Computed values

r²SCAN+rVV10 run on Sn5MgN4 (space group No. 10) finished: conventional cell volume (Z = 1) = 160.4 Å³, volume per atom = 16.04 Å³
LDA run on ThGa (space group Cmcm) finished: conventional cell volume = 193.6 Å³, number of formula units Z = 4, volume per atom = 24.20 Å³
PBEsol run on HfAc2N2O2 (space group No. 139) finished: conventional cell volume (14 atoms) = 226.2 Å³
PBEsol run on SnSiO4 (space group No. 65) finished: conventional cell volume = 119.5 Å³, number of formula units Z = 2
PBE run on TiZr2HfN4 (space group No. 99) finished: conventional cell volume = 91.86 Å³, number of formula units Z = 1
PBE run on Pt2SmSi2 (space group No. 139) finished: conventional cell volume = 182.3 Å³, number of atoms in the cell = 10
r2SCAN run on Pb2CdHgSr4 (space group No. 166) finished: conventional cell volume (hexagonal axes) = 799.7 Å³, number of formula units Z = 3
r2SCAN run on TiAlN2 (space group No. 123) finished: conventional cell volume = 36.04 Å³, number of formula units Z = 1, volume per atom = 9.010 Å³
PET-OMAD-S+D3(BJ) (machine-learned potential) run on Al2YScN4 (space group No. 156) finished: conventional cell volume (Z = 1) = 102.9 Å³
r2SCAN run on cubic antiperovskite copper palladium nitride finished: conventional cell volume = 56.80 Å³, number of atoms in the cell = 5
PET-OMat-S+D3(BJ) (machine-learned potential) run on 2H-tin(IV) sulfide (space group No. 164) finished: conventional cell volume = 67.82 Å³, number of formula units Z = 1
HSEsol run on SrSiF6 (strontium fluorosilicate) (space group No. 148) finished: conventional cell volume (hexagonal axes, 24 atoms) = 380.4 Å³